Calculated properties

formula; symmetry; method; remark; result
melt-quenched amorphous Te-Ge-Sb (29 at.% Ge and 7 at.% Sb, balance Te); -; r2SCAN+rVV10; "a learned potential made the glass; this method failed its lab check; its conductivities tend to be low"; "Allen-Feldman thermal conductivity (100 K) 0.131 W/(m K); Allen-Feldman thermal conductivity (150 K) 0.136 W/(m K); Allen-Feldman thermal conductivity (200 K) 0.138 W/(m K); Allen-Feldman thermal conductivity (250 K) 0.139 W/(m K); Allen-Feldman thermal conductivity (400 K) 0.140 W/(m K); Allen-Feldman thermal conductivity (500 K) 0.140 W/(m K)"
La6As2PSe3; C2/m; r2SCAN+rVV10; -; volume 28.5 Å³ per atom